DFT results

| Compound | Space group | Method | Result |
|---|---|---|---|
| PbV2P4O14 | P-1 | PBEsol+U | volume of the unit cell 257.0 Å³; number of formula units Z 1; volume per atom 12.24 Å³ |
| MgZnO₂ | Pmn2₁ | rigid-ion Morse (force field) | volume of the conventional unit cell 94.75 Å³; number of formula units Z 2; volume per atom 11.84 Å³ |
| SnC₂Si₅ | Cm | MACE-MPA-0 (machine-learned potential) | unit cell volume 250.7 Å³; number of formula units Z 2 |
| MoSiC₂ | P6₃mc | DFT (LDA) | cell volume (8 atoms) 90.62 Å³; volume per atom 11.33 Å³ |
| Ti₃Nb | Pmmn | DFT-r2SCAN | volume of the conventional unit cell (Z = 2) 139.4 Å³ |
| In2CoNiSb2 | R3m | PET-OMat-S (machine-learned potential) | volume of the conventional unit cell (hexagonal axes, Z = 3) 363.2 Å³; volume per atom 20.18 Å³ |
| CuHf₂Sb₃ | P4̄m2 | DFT-HSE06 | volume of the unit cell 130.2 Å³; number of atoms in the cell 6 |
| SiH₃F (fluorosilane) | P2₁/c | r²SCAN+D4 | unit cell volume (20 atoms) 256.4 Å³; volume per atom 12.82 Å³ |